Simulation summary

compound  symmetry  system  theory  remark  highest-frequency Γ mode without LO–TO splitting [cm⁻¹]
PdTl2O2  Immm, no. 71  -  MACE-MPA-0 (machine-learned potential)  without LO-TO splitting  376
delta-SnAu  -  -  r2SCAN meta-GGA  without LO-TO splitting  158
ordered In0.125Al0.875N  Cm, no. 8  -  r²SCANh  without LO-TO splitting  769
AlAg4  Immm, no. 71  at 5 GPa  DFT (PBEsol)  without LO-TO splitting  240
W3Nb  P4/mmm, no. 123  -  DFT-LDA  without LO-TO splitting  264
Cu4AuHf  F-43m, no. 216  -  HSE06 hybrid DFT  without LO-TO splitting  326
AgPdSc2  P4/mmm, no. 123  -  MACE-MPA-0 (machine-learned potential)  without LO-TO splitting  183
HgAg3  Pm-3m, no. 221  -  r2SCAN meta-GGA  without LO-TO splitting  140